DFT results

Crystal & Symmetry & System & Functional & Remark & Result & measured \\
\hline
amorphous Ge22Se48Te30 & - & - & r²SCAN+rVV10 & a learned potential made the glass & density 4.684 g/cm³; Young's modulus 15.544 GPa; mean coordination 2.480; mean bond length 2.490 Å; formation energy -0.080 eV/atom & - \\
La$_{4}$Se$_{3}$SCl$_{4}$ & Pm & -1.2% biaxial strain in the (001) plane & r2SCAN & - & lowest optical phonon at the zone centre (negative if imaginary) 59.44 cm⁻¹; mean electronic relative permittivity 6.193; long-wavelength refractive index (mean over directions) 2.489 & - \\
PbO in bilayer form & - & - & r²SCAN+rVV10 & - & work of separation 0.342 J/m²; shear stiffness 43.1 GPa/nm; gap between the layers' outermost nuclei 2.70 Å & - \\
GeSi$_{2}$As$_{3}$ & C2/m & - & r²SCAN and r²SCAN+rVV10 & - & electronic permittivity 10.4; ionic permittivity 0.73; refractive index 3.23; birefringence 0.471; reflectance below the gap 0.278; electronic polarisability 25.2 Å³ per formula unit & - \\
C8H6AgN3 & P2_1/c & - & r²SCAN+rVV10 & - & electron mass (along b) 1.4 m_e; electron mass (at 11° from a) 1.7 m_e; electron mass (at 11° from the normal to the ab plane) 4.1 m_e & - \\
AgRhS$_{2}$ & R$\bar{3}$m & - & r²SCAN shifted to the HSE06 gap & - & theoretical onset above band gap 0.51 eV; onset of direct absorption at 10 per μm 2.31 eV; direct absorption at 589 nm 0.00 per μm; efficiency of an ideal solar cell 0.5 μm thick by direct absorption 14.0 % & - \\
YPtZn & P$\bar{6}$2m & - & r2SCAN & - & unscreened plasma energy of free electrons 3.87 eV; least unscreened plasma energy over polarisations 3.25 eV; lowest plasmon 13.11 eV; plasmonic quality −ε1/ε2 at 633 nm 0.37; sunlight absorbed by an opaque piece 39 %; daylight through a 10 nm film 34 % & - \\
amorphous La2O3 & - & Mn on La's site, mean over sites & r2SCAN & the same calculation in HSE06 failed its lab check; a learned potential made the glass & transition level above valence band (+2/+1) 0.50 eV; transition level above valence band (+1/0) 1.27 eV; transition level above valence band (0/-1) 2.26 eV; transition level above valence band (+2/0) 0.89 eV & - \\
Na$_{2}$AuCoO$_{4}$ & Cm & - & WC & doubtful: it includes the strain energy of another functional's geometry & formation energy -1.0 eV per atom & - \\
Nb$_{2}$Se$_{5}$ & Pmma & - & LDA & - & density of states within about 0.4 eV of the Fermi level 0.750 states/eV per atom & - \\
Hf$_{2}$TiOs$_{2}$Pd$_{2}$ & I4/mmm & - & PBEsol & - & density 14.86 g/cm³; energy above competing phases 67 meV/atom; states at Fermi level 0.37 per eV per atom & - \\
La$_{4}$PdO$_{7}$ & C2/m & - & r²SCAN + spin-orbit coupling & The undoped crystal's own electrons and holes change the coefficient by 10 μV/K or more up to 10¹⁸ per cm³ at 600 K and up to 10²⁰ at 900 K, and the second set's often at heavier doping and lower temperature too. Those values, of which some even have their sign reversed, hang on the gap, and on giving electrons and holes the same relaxation time. r2SCAN usually makes a gap too narrow. HSE06 gives these bands a gap of 2.17 eV & undoped Seebeck coefficient (600 K) -440 μV/K; undoped Seebeck coefficient (900 K) -330 μV/K & - \\
Ba$_{3}$Ag$_{2}$In$_{3}$ & C2/m & - & r2SCAN & - & mean Bader basin volume (Ba) 31.3 Å³; mean Bader basin volume (Ag) 27.6 Å³; mean Bader basin volume (In) 40.7 Å³ & - \\
Co$_{2}$Rh$_{5}$Ir$_{2}$ & C2/m & - & r2SCAN & - & states at the Fermi level 1.07 per eV per atom & - \\
K$_{2}$Pt & P6$_{3}$/mmc & - & r²SCAN+rVV10 & - & density 5.28 g/cm³; cohesive energy 2.62 eV/atom & - \\
La$_{3}$ScSe$_{6}$ & Cmc2$_{1}$ & - & r²SCAN+rVV10 & - & field gradient Vzz (Sc) -2.57 ×10²¹ V/m²; field gradient's asymmetry (Sc) 0.33; quadrupole coupling size (Sc) 13.7 MHz; highest NQR line (Sc) 2.89 MHz & - \\
Tl$_{2}$PbPaBr$_{8}$ & P2/m & - & r²SCAN+rVV10 & - & site moments (Pa) 0.96 μB & - \\
Hg$_{7}$Se$_{3}$Te$_{4}$ & Cm & Ga$_{Hg}$ (site 6 of 7), 1 in 21 & r2SCAN & - & theoretical gap between filled and empty levels 0.000 eV & - \\
ordered Hg$_{0.5}$Cd$_{0.5}$C$_{2}$N$_{2}$S$_{2}$ & I$\bar{4}$ & on the lattice of HgZnC4N4S4 & r2SCAN & - & lowest optical phonon at the zone centre (negative if imaginary) 29.87 cm⁻¹; mean electronic relative permittivity 3.405; long-wavelength refractive index (mean over directions) 1.845; birefringence (extraordinary less ordinary index) -0.172 & unstrained Hg0.5Cd0.5C2N2S2 (I-4): refractive index = 1.8069 (single crystal, at 435.8 nm, along c, 293 K) \\
PbMg2H6 & P4/mmm & - & r2SCAN & - & theoretical band gap 1.7 eV & - \\
WC-type ruthenium monoboride & - & - & PBEsol & - & volume 10 Å³ per atom & - \\
NbFeRuIr & Pmmm & - & r2SCAN & - & sizes of spin moments (with spin-orbit coupling, Fe) 2.91 μB & - \\
Mo$_{0.031}$B$_{0.969}$P & F$\bar{4}$3m & configurationally random alloy & r2SCAN & - & mixing energy 54.6 meV/atom; interaction parameter 3.605 eV per shared site; net spin moment 0.02 μB/atom; density 3.09 g/cm³; volume above Vegard's law 0.3 % & - \\
La$_{2}$PdCu$_{5}$ & Cmcm & - & r2SCAN & - & reflectance (450 nm) 50 %; reflectance (550 nm) 48 %; reflectance (633 nm) 58 %; reflectance (650 nm) 60 % & - \\
NbFeSb(110)/ferroelectric orthorhombic ZrO$_{2}$(110) stack & - & - & r²SCAN+rVV10 & - & work of separation 1.74 J/m²; shortest distance across 1.93 Å; interface dipole 1.17 eV & - \\
BiSc$_{2}$TeO$_{8}$ & Cmmm & - & r2SCAN & - & elastic constant (C11) 392 GPa; elastic constant (C12) 16.3 GPa; elastic constant (C13) 132 GPa; elastic constant (C22) 308 GPa; elastic constant (C23) 118 GPa; elastic constant (C33) 341 GPa & - \\
BaLaPd$_{2}$P$_{2}$ & P$\bar{3}$m1 & - & HSEsol+SOC & - & density of states within about 0.2 eV of the Fermi level 0.207 states/eV per atom & - \\
K$_{2}$Ag$_{2}$TiSe$_{4}$ & C222 & - & PBEsol & - & lowest optical phonon at the zone centre (negative if imaginary) 34.92 cm⁻¹; mean electronic relative permittivity 5.909; long-wavelength refractive index (mean over directions) 2.431 & - \\
SrRhAl$_{4}$Si$_{2}$ & P4/mmm & Hg$_{Al}$, 1 in 16 & r²SCAN+SOC & - & density of states within about 0.4 eV of the Fermi level 0.220 states/eV per atom & - \\
CuPt-ordered InAlP2 & R3m & -2% biaxial strain in the (0001) plane & PBEsol & - & lowest optical phonon at the zone centre (negative if imaginary) 71.19 cm⁻¹; mean lattice thermal conductivity at 300 K 35.27 W/(m K); lattice thermal conductivity across the c axis at 300 K 38.35 W/(m K); lattice thermal conductivity along the c axis at 300 K 29.11 W/(m K); mean lattice thermal conductivity at 300 K with a single isotope of each element 35.39 W/(m K) & - \\
SmMn$_{7}$O$_{12}$ & Im$\bar{3}$ & - & r²SCAN+U & - & unscreened plasma energy of free electrons 2.53 eV; sunlight absorbed by an opaque piece 68 %; daylight through a 10 nm film 83 %; mean interband ε2 from 800 to 2500 nm 9.5 & - \\
Co$_{3}$Ni & R$\bar{3}$m & - & r2SCAN & - & magnetic moment 1.5 μB per atom & - \\